Calculated properties

## PdF4 (Fdd2, no. 43), valence-band holes
r2SCAN + SOC results
remark: The undoped crystal's own electrons and holes change the coefficient by 10 μV/K or more up to 10¹⁹ per cm³ at 900 K, and the second set's often at heavier doping and lower temperature too. Those values hang on the gap, and on giving electrons and holes the same relaxation time. r2SCAN usually makes a gap too narrow. HSE06 gives these bands a gap of 2.97 eV; The holes are so heavy that they may hop rather than move in bands, which the calculation assumes
thermopower S with 1e+18 carriers/cm³ at 900 K: 183 μV K⁻¹
thermopower S with 1e+19 carriers/cm³ at 900 K: 653 μV K⁻¹
thermopower S with 1e+20 carriers/cm³ at 900 K: 483 μV K⁻¹
thermopower S with 1e+21 carriers/cm³ at 900 K: 285 μV K⁻¹

## Cs2In3 (I4/mmm), holes
r2SCAN + SOC results
remark: The undoped crystal's own electrons and holes change the coefficient by 10 μV/K or more up to 10²⁰ per cm³ at 300 K, up to 10²⁰ at 600 K and up to 10²⁰ at 900 K, and the second set's often at heavier doping and lower temperature too. Those values, of which some even have their sign reversed, hang on the overlap, and on giving electrons and holes the same relaxation time. r2SCAN can close a real gap. HSE06 gives these bands a gap of 0.16 eV
thermopower S with 1e+18 carriers/cm³ at 900 K: -74 μV K⁻¹
thermopower S with 1e+19 carriers/cm³ at 900 K: -70 μV K⁻¹
thermopower S with 1e+20 carriers/cm³ at 900 K: -6 μV K⁻¹
thermopower S with 1e+21 carriers/cm³ at 900 K: 75 μV K⁻¹

## Sr2CoTaO6 (Fm-3m, no. 225), valence-band holes
r2SCAN+U + SOC results
thermopower S with 1e+18 carriers/cm³ at 900 K: 931 μV K⁻¹
thermopower S with 1e+19 carriers/cm³ at 900 K: 733 μV K⁻¹
thermopower S with 1e+20 carriers/cm³ at 900 K: 534 μV K⁻¹
thermopower S with 1e+21 carriers/cm³ at 900 K: 336 μV K⁻¹

## brownmillerite Sr2In2O5, valence-band holes
r2SCAN + SOC results
thermopower S with 1e+18 carriers/cm³ at 900 K: 632 μV K⁻¹
thermopower S with 1e+19 carriers/cm³ at 900 K: 433 μV K⁻¹
thermopower S with 1e+20 carriers/cm³ at 900 K: 235 μV K⁻¹
thermopower S with 1e+21 carriers/cm³ at 900 K: 57 μV K⁻¹